r2SCAN+rVV10 with HSE06 band edges predicts that Fm-3m CaS(100) on P31c Ge3N4(10-10), fit 2 has a valence offset (film less substrate) of 0.284 eV and a conduction offset (film less substrate) of -0.143 eV.